First-principles data

Calculations on F2Na4Pd (space group I4/mmm, tetragonal) with r2SCAN yield a conventional cell volume of 228.5 Å³ and a number of atoms in the cell of 14.
Calculations on Al2Ca3S6 (space group R3, rhombohedral) with r2SCAN yield a conventional cell volume (hexagonal axes, Z = 3) of 823.3 Å³.
With PET-MAD-S 1.6 (machine-learned potential), we obtain for AlCu2InS3Se (space group P1, triclinic) a conventional cell volume of 164.1 Å³ and a number of atoms in the cell of 8.
Calculations on Co5Ni3Ti6Zn2 (space group Pm, monoclinic) with PBEsol yield a conventional cell volume (Z = 1) of 198.4 Å³ and a volume per atom of 12.40 Å³.
With HSE06, we obtain for Ag2BaS2 (space group I4_1/amd, tetragonal) a conventional cell volume of 542.8 Å³, a number of atoms in the cell of 20 and a volume per atom of 27.14 Å³.
Calculations on BaCrF7Ti (space group Cc, monoclinic) with r2SCAN yield a conventional cell volume of 562.4 Å³ and a number of formula units Z of 4.
With r2SCAN, we obtain for Dy2Mn3Co7 (space group P-3m1) a conventional cell volume (12 atoms) of 170.3 Å³ and a volume per atom of 14.19 Å³.
Calculations on N3RuTa2 (space group P3, trigonal) with r2SCAN yield a conventional cell volume of 135.6 Å³ and a number of atoms in the cell of 12.
With AM05, we obtain for AsLiO6Zr2 (space group P4/mmm, tetragonal) a conventional cell volume (10 atoms) of 133.9 Å³ and a volume per atom of 13.39 Å³.
Calculations on S3Sn4Te (space group Amm2, orthorhombic) with mBEEF yield a conventional cell volume of 437.9 Å³ and a number of formula units Z of 2.
With r2SCAN+rVV10, we obtain for Ge3SeTe2 (space group P3m1, trigonal) a conventional cell volume (Z = 1) of 153.7 Å³.
With r2SCAN, we obtain for Cs2KO8RbRu2 (space group P-3m1, trigonal) a conventional cell volume (14 atoms) of 292.9 Å³ and a volume per atom of 20.92 Å³.
Calculations on LiMnO2 (space group P2/c, monoclinic) with PBEsol yield a conventional cell volume of 71.75 Å³ and a number of formula units Z of 2.
With PBEsol, we obtain for CaHPZn (space group R-3m, rhombohedral) a conventional cell volume (hexagonal axes, 24 atoms) of 387.8 Å³.
Calculations on BRe2 (space group I4/mcm, tetragonal) with r2SCAN yield a conventional cell volume (Z = 4) of 137.9 Å³.
Calculations on BiSb4Tl5 (space group Cm, monoclinic) with PET-OMat-S (machine-learned potential) yield a conventional cell volume (20 atoms) of 797.1 Å³.